First-principles data

Q: What does phonons alone in r2SCAN, at 300 K give for La3ZnO [Imma, no. 74]?
A: The mean free path of electrons at 300 K in r2SCAN, with any correction for spin-orbit coupling is 2.6 nm and the phonon-limited resistivity at 300 K is 96.77 μΩ cm.

Task: estimate the phonons alone in r2SCAN, at 300 K result for Ti3GeC [Cmcm, no. 63].
Answer: mean free path of electrons at 300 K in r2SCAN, with any correction for spin-orbit coupling 4.5 nm and phonon-limited resistivity at 300 K in r2SCAN, with any correction for spin-orbit coupling 29.48 μΩ cm

Q: What does phonons alone in r2SCAN, at 300 K give for Y2Sc2O [P4/mmm, no. 123]?
A: The mean free path of electrons at 300 K in r2SCAN, with any correction for spin-orbit coupling is 2.7 nm and the phonon-limited resistivity at 300 K is 59.22 μΩ cm.

Q: What does phonons alone in r2SCAN, at 300 K give for Li2Cd5 [C2/c, no. 15]?
A: The mean free path of electrons at 300 K in r2SCAN, with any correction for spin-orbit coupling is 12.9 nm and the phonon-limited resistivity at 300 K in r2SCAN, with any correction for spin-orbit coupling is 11.08 μΩ cm.

Task: estimate the the Boltzmann equation for a metal (on r2SCAN's electron-phonon coupling, with PBEsol's spin-orbit correction) result for TaW2C2 [R-3m, no. 166].
Answer: mean free path of electrons at 300 K in r2SCAN, with any correction for spin-orbit coupling 4.2 nm, phonon-limited resistivity at 300 K 24.90 μΩ cm, resistivity at 300 K of a square wire 8 nm wide in r2SCAN, with any correction for spin-orbit coupling 29.9 μΩ cm, Drude lifetime of the electrons at 300 K in r2SCAN, with any correction for spin-orbit coupling 6.1 fs, ratio of the highest to the lowest resistivity by direction in r2SCAN, with any correction for spin-orbit coupling 1.71 and phonon-limited resistivity at 300 K along the best direction in r2SCAN, with any correction for spin-orbit coupling 21.44 μΩ cm